Computed values

[r2SCAN+D3(BJ)] InGa₅Se₅S [Cm]: unit cell volume = 595.6 Å³, number of atoms in the cell = 24, volume per atom = 24.82 Å³
[LDA] Mg₂SnGeP₄ [I4̄]: unit cell volume (16 atoms) = 364.6 Å³
[PBEsol] Sc₅SnSe₄ (scandium tin selenide) [I4/m]: unit cell volume = 413.7 Å³, number of atoms in the cell = 20
[r2SCAN+rVV10] AgVSe₂ (silver vanadium selenide) [Cm]: unit cell volume (8 atoms) = 167.3 Å³
[r2SCAN] BaY₂O₄ (barium yttrium oxide) [Pnma]: unit cell volume (28 atoms) = 436.2 Å³
[rSCAN] Y-Mg-Al compound Y₂MgAl [P4/mmm]: unit cell volume (4 atoms) = 101.1 Å³
[SevenNet-l3i5+D3(BJ) (machine-learned potential)] Ag₂N₂C₂SO [Pm]: unit cell volume = 135.3 Å³, number of atoms in the cell = 8, volume per atom = 16.91 Å³
[r2SCAN] ScZr₄N₅ (scandium zirconium nitride) [I4/m]: unit cell volume (20 atoms) = 238.2 Å³, volume per atom = 11.91 Å³